HSE06 gives delafossite InCuO2 (remark: with a line 67% as strong at 675 cm⁻¹) a HSE06 Raman shift of the most intense line of 343 cm^-1.